[PET-OMat-S (machine-learned potential)] Sn4PbS2Se3 (Imm2), under 3 GPa pressure: lowest optical phonon frequency at Γ (imaginary shown as negative) = -53.86 cm-1
[r2SCAN] InAl3As2Sb2 (R3m): lowest optical phonon frequency at Γ (imaginary shown as negative) = 40.96 cm-1
[PBEsol] MoAg8 (I4/mmm): lowest optical phonon frequency at Γ (imaginary shown as negative) = 98.21 cm-1
[PET-OMat-S (machine-learned potential)] chalcopyrite ZnGeAs2 (I-42d), +3.6% (110) biaxial strain, out-of-plane dimension fixed: lowest optical phonon frequency at Γ (imaginary shown as negative) = 75.68 cm-1
[MACE-MPA-0+D3(BJ) (machine-learned potential)] Hf2SnS4Se2 (P-3m1), sheared by +5.4% between the [0001] and [1-100] axes: lowest optical phonon frequency at Γ (imaginary shown as negative) = 10.22 cm-1
[MACE-MPA-0 (machine-learned potential)] Ba3PtO4 (I4/mmm): lowest optical phonon frequency at Γ (imaginary shown as negative) = -55.75 cm-1
[PET-OMAD-S (machine-learned potential)] ScInS2 (P6_3/mmc): lowest optical phonon frequency at Γ (imaginary shown as negative) = 39.35 cm-1
[PBEsol] Y3Ag2Al (P-3m1): lowest optical phonon frequency at Γ (imaginary shown as negative) = 55.30 cm-1, e-ph resistivity at 300 K (I ∥ ab) = 47.40 μΩ·cm, phonon contribution to the c-axis resistivity at 300 K = 75.42 μΩ·cm, electron-phonon coupling constant λ = 0.277, electron MFP at 300 K = 5.161 nm
[r2SCAN] stannite-type Cu2HgGeS4, uniaxially strained by -0.75% along [110]: lowest optical phonon frequency at Γ (imaginary shown as negative) = 43.93 cm-1
[LDA] Pd2PtAg (P4/mmm): lowest optical phonon frequency at Γ (imaginary shown as negative) = 90.31 cm-1
[PBEsol] ZnIn4Sb4S (R3m): lowest optical phonon frequency at Γ (imaginary shown as negative) = 20.26 cm-1
[PBEsol] Ti2MoGe2Si4 (C222): lowest optical phonon frequency at Γ (imaginary shown as negative) = 126.0 cm-1, electron-phonon coupling constant λ = 0.236, electron MFP at 300 K = 13.35 nm